Simulation summary

We ran r²SCAN+rVV10 with HSE06 band edges on Ca₂SnO₄ (101) [Pbam] with a Ca₃BiN (110) [Pm3̄m] overlayer and found that its valence offset (film less substrate) is 4.27 eV and its conduction offset (film less substrate) is 0.51 eV.
When orthorhombic Ga1 La1 O3 (space group Imma) is calculated with HSE06, the electronic permittivity is 4.38, the refractive index is 2.09, the birefringence is 0.047, the reflectance below the gap is 0.125 and the electronic polarisability is 7.46 Å³ per formula unit.
When Y on Li's site in KLiYF5 (space group P21/c) is calculated with r²SCAN with HSE06 band edges, the zero phonon line (hole capture at charge +1) is 7.22 eV, the relaxation energy (hole capture at charge +1) is 1.80 eV, the mean phonon energy (hole capture at charge +1) is 45 meV, the lower bound on the Huang Rhys factor (hole capture at charge +1) is 40.2, the classical barrier to nonradiative capture (hole capture at charge +1) is 4.09 eV and the emission peak if radiative (hole capture at charge +1) is 5.42 eV.
When monoclinic Ge1 Pt1 Si1 (space group P2₁/c) is calculated with r²SCAN, the states at the Fermi level per eV per atom of its element (Pt 5d) is 0.11, the states at the Fermi level per eV per atom of its element (Ge 4s) is 0.034, the states at the Fermi level per eV per atom of its element (Ge 4p) is 0.47 and the states at the Fermi level per eV per atom of its element (Si 3p) is 0.41.
We ran r²SCAN+rVV10 on tetragonal Ca4 Sn1 Te5 (space group I4/mmm) and found that its energy above hull is 9 meV/atom, its cohesive energy is 4.07 eV/atom, its density is 4.75 g/cm³ and its formation energy with spin-orbit coupling is -1.578 eV/atom.
When α-AgGaO₂ (space group R3̄m) is calculated with r²SCAN + SOC (remark: The undoped crystal's own electrons and holes change the coefficient by 10 μV/K or more up to 10¹⁸ per cm³ at 900 K, and the second set's often at heavier doping and lower temperature too. Those values hang on the gap, and on giving electrons and holes the same relaxation time. r2SCAN usually makes a gap too narrow. HSE06 gives these bands a gap of 2.01 eV), the undoped conductivity over relaxation time (600 K) is 0.00032 ×10¹⁸ per Ω m s and the undoped conductivity over relaxation time (900 K) is 0.019 ×10¹⁸ per Ω m s.
When tetragonal Ag2 Ge1 Mg1 S4 (space group I4̄) is calculated with r²SCAN, the hole mass (in the ab plane) is 1.9 m_e and the hole mass (along c) is 2.2 m_e.
When trigonal Cu8 La1 Sc3 (space group P3m1) is calculated with r²SCAN, the unscreened plasma energy of free electrons is 3.40 eV, the least unscreened plasma energy over polarisations is 2.45 eV, the lowest plasmon is 12.51 eV, the plasmonic quality −ε1/ε2 at 633 nm is 0.50, the sunlight absorbed by an opaque piece is 38 % and the daylight through a 10 nm film is 31 %.
When monoclinic Cl6 Ge2 Rb1 Tl1 (space group C2/c) is calculated with r²SCAN+rVV10, the mean Bader basin volume (Rb) is 26.5 Å³, the mean Bader basin volume (Tl) is 34.6 Å³, the mean Bader basin volume (Ge) is 23.9 Å³ and the mean Bader basin volume (Cl) is 32.0 Å³.
When orthorhombic Ag2 Al1 Sr6 (space group Fmmm) is calculated with r²SCAN, the volume is 38.3 Å³/atom.
We ran r²SCAN on monoclinic C6 Fe2 La3 (space group P2₁/m) (remark: metallic, and in good metals electrons carry most of the heat) and found that its bulk over shear modulus is 2.18, its longitudinal sound speed is 4.85 km/s, its transverse sound speed is 2.59 km/s, its mean sound speed is 2.89 km/s, its Debye temperature is 349 K and its minimum lattice thermal conductivity is 0.92 W/(m K).
We ran r²SCAN on monoclinic In3 Mn1 Pd6 (space group P2₁/m) and found that its resistivity times mean free path along worst axis is 27.2 ×10⁻¹⁶ Ω m².
We ran HSE06 + SOC on cubic Pb1 S1 (space group Pm3̄m) and found that its undoped Seebeck coefficient with scattering by density of states (300 K) is -22 μV/K, its undoped Seebeck coefficient with scattering by density of states (600 K) is -74 μV/K and its undoped Seebeck coefficient with scattering by density of states (900 K) is -76 μV/K.
We ran r²SCAN on orthorhombic Mg1 O3 Te1 (space group Pnma) and found that its mean longitudinal polar phonon is 64 meV.
We ran r²SCAN on rhombohedral Ag1 Co2 Sc4 (space group R3̄m) and found that its states at the Fermi level is 0.60 per eV per atom.
When Si₀.₅₂Al₀.₃₅Y₀.₁₃O₁.₃₉₂N₀.₂₄₆ glass is calculated with r²SCAN+rVV10 (remark: a learned potential made the glass; this method failed its lab check; its conductivities tend to be low), the Allen-Feldman thermal conductivity (100 K) is 0.449 W/(m K), the Allen-Feldman thermal conductivity (150 K) is 0.659 W/(m K), the Allen-Feldman thermal conductivity (200 K) is 0.811 W/(m K), the Allen-Feldman thermal conductivity (250 K) is 0.922 W/(m K), the Allen-Feldman thermal conductivity (400 K) is 1.11 W/(m K) and the Allen-Feldman thermal conductivity (500 K) is 1.18 W/(m K).
When monoclinic O6 Se2 Zr1 (001) (space group P2₁/c) (top layer Se (out of SeO), then O, O (out of SeO), O, Zr, O, SeO, O, O, SeO and O, from the bulk band edges) is calculated with r²SCAN, the surface electron affinity is 2.56 eV.
We ran r²SCAN on trigonal Mg2 Sn1 Y3 (space group P3̄m1) and found that its states at Fermi level with spin-orbit coupling is 0.56 per eV per atom.
We ran rMS-RPBEl on hexagonal Cu3 Ta1 (space group P6̄m2) and found that its density of states within about 0.2 eV of the Fermi level is 0.513 states/eV per atom and its mean Fermi velocity is 5.535 10⁵ m/s.
We ran r²SCAN+U on AgCoPaO4 (space group Imma) and found that its electron density of states mass is 1.0 m_e, its effective density of conduction states at 300 K is 2.5e+19 per cm³, its distance to the next conduction band of its spin is 0.00 eV, its hole mass is 5.3 m_e, its hole density of states mass is 9.5 m_e and its effective density of valence states at 300 K is 7.4e+20 per cm³.
We ran PBEsol on hexagonal O9 Si4 Sr1 (space group P6̄c2) and found that its elastic Debye temperature is 669.4 K.
When tetragonal Hf1 Pd6 Ta1 (space group P4/mmm) (gap: HSE06, wavelength: 365, period: 100, width: 30, height: 150) is calculated with PBEsol, with independent particles, the film's refractive index n at 365 nm is 3.70 and the film's extinction coefficient k at 365 nm is 3.81.
We ran DD-RSH-CAM on a H vacancy defect in β-NaBH₄ (space group P4₂/nmc) and found that its transition level above valence band (+1/0) is 5.72 eV, its transition level below conduction band (+1/0) is 4.23 eV, its transition level above valence band (0/-1) is 6.90 eV and its transition level below conduction band (0/-1) is 3.04 eV.
When a Ti–Zr defect pair (Ti_Ga–Zr_Ga) in β-Ga₂O₃ is calculated with PBE0, the binding energy (positive if they attract) (Ti_Ga(+1) + Zr_Ga(+1) → Ti_Ga–Zr_Ga(+2)) is -0.29 eV and the binding energy (positive if they attract) (Ti_Ga(0) + Zr_Ga(+1) → Ti_Ga–Zr_Ga(+1)) is 0.09 eV.
We ran r²SCAN+U on CrVMo2O6 (space group R3) (at 300 K) and found that its median free path (heat carriers) is 91 nm, its median speed (heat carriers) is 3.6 km/s and its median lifetime (heat carriers) is 23 ps.
We ran TM on cubic ordered Zr₀.₇₅Ti₀.₂₅O₂ (space group P4̄3m) and found that its volume is 11.0 Å³/atom.
We ran r²SCAN + SOC on n-type carriers in orthorhombic Ba1 Mg1 P2 Sr1 (space group Cmc2₁) and found that its Seebeck coefficient at 600 K (doping 1e+18 per cm³) is -557 μV/K, its Seebeck coefficient at 600 K (doping 1e+19 per cm³) is -362 μV/K, its Seebeck coefficient at 600 K (doping 1e+20 per cm³) is -192 μV/K and its Seebeck coefficient at 600 K (doping 1e+21 per cm³) is -84 μV/K.
We ran r²SCAN + SOC on cubic Fe2 Ga1 Rh1 (space group F4̄3m) and found that its orbital moments (spins along a, Rh) is 0.019 μB.
When trigonal As1 In6 P3 Sb2 (space group P3m1) is calculated with PET-MAD-S 1.6 (machine-learned potential) (remark: without LO-TO splitting), the highest zone-center phonon is 325 cm-1.
When Ag2CuO2 (space group Immm) is calculated with r²SCAN+U, the field gradient Vzz (O) is 3.38 ×10²¹ V/m², the field gradient's asymmetry (O) is 0.56, the quadrupole coupling size (O) is 2.09 MHz and the highest NQR line (O) is 0.595 MHz.
We ran r²SCAN+rVV10 on trigonal In1 O6 Sb1 Zr1 (space group P321) and found that its volume is 12.3 Å³/atom.
When glassy Mo₅₅Ni₁₇Co₁₁B₁₇ (at.%) is calculated with r²SCAN (remark: a learned potential made the glass), the harmonic heat capacity (500 K) is 0.333 J/(g K) and the harmonic heat capacity (600 K) is 0.338 J/(g K).